4H-SiC [P63mc], C on Si's site next to Cl on C's site by HSE (remark: C_Si–Cl_C(-1) can rearrange into a lower defect; C_Si–Cl_C can rearrange into a lower defect) → association energy for (C$_{Si}$–Cl$_{C}$)[-] formed from C$_{Si}$[0] + Cl$_{C}$[-] (positive = bound) 2.43 eV
cubic V$_{6}$NiRu [No. 200] by r²SCAN → N(E$_{F}$) 0.69 per eV per atom
trigonal InHfS$_{2}$ [No. 156] by r2SCAN+rVV10 → L* (CIELAB colour) 58, a* value 23, b* coordinate in CIELAB colour space -16, C*$_{ab}$ 28
wurtzite-derived cadmium germanium nitride, (010) facet, 13.7 Å thick by HSE → mean nearest-neighbour distance 1.925 Å, distance between the top and bottom atomic planes of the slab 12.61 Å, separation of the closest pair of atoms 1.756 Å
CdZnS2 [R3m], +3% shear strain between [0001] and [11-20] by GGA-PBEsol (remark: doubtful) → average high-frequency dielectric constant 6.320, long-wavelength refractive index n$_{∞}$ averaged over polarisation directions 2.514
trigonal InSb$_{3}$F$_{18}$ [No. 165] by r2SCAN+rVV10 (remark: without LO-TO splitting) → maximum zone-center phonon frequency (no LO-TO splitting) 728 cm⁻¹
orthorhombic Gd$_{3}$NbO$_{4}$S$_{3}$ [No. 33] by r²SCAN → E_above_hull 0.0 meV/atom, cohesive energy 6.47 eV/atom, density ρ 6.68 g/cc
Ba3O2(O2) [I4/mmm] by r²SCAN → average volume per atom 20 Å3/atom
GeB2Se5 [Pbcn] by r2SCAN+rVV10 → average volume per atom 26 Å3/atom
chalcopyrite silver indium selenide, V$_{Se}$, in the growth environment that most promotes this defect by r2SCAN+rVV10 with HSE06 band edges → defect formation enthalpy with the Fermi energy at midgap 1.55 eV
monoclinic PtPd$_{2}$Zn$_{6}$ [No. 12], -1.5% (001) biaxial strain by r²SCAN → N(E) within ~0.2 eV of E$_{F}$ 0.247 states/eV per atom, ΔE vs. the undeformed cell 1.730 meV/atom, average in-plane normal stress (+ tensile, − compressive) -1.299 GPa
orthorhombic GeSi$_{3}$ [No. 51], [100] axis strained uniaxially by -1% by Tersoff (force field) → ΔE vs. the undeformed cell 0.908 meV/atom, longitudinal stress in uniaxial tension (+) or compression (−) -1.392 GPa